| Compound | Space group | System | Method | Remark | Result |
|---|---|---|---|---|---|
| rhombohedral silicon oxide phosphate | R-3 | electron transport | HSE06+SOC | - | S (300 K, doping 1e+18 cm⁻³) -415 uV/K; S (300 K, doping 1e+19 cm⁻³) -224 uV/K; S (300 K, doping 1e+20 cm⁻³) -74 uV/K |
| BaNbVO6 | P3 | electrons | r2SCAN+SOC | The electrons are so heavy that they may hop rather than move in bands, which the calculation assumes | S (300 K, doping 1e+18 cm⁻³) -785 uV/K; S (300 K, doping 1e+19 cm⁻³) -586 uV/K; S (300 K, doping 1e+20 cm⁻³) -389 uV/K; S (300 K, doping 1e+21 cm⁻³) -198 uV/K |